Simulation summary

When VMnCo3Al [P3m1] is calculated with r2SCAN, the ρ is 7.32 g/cm3 and the cohesive energy per atom is 4.63 eV per atom.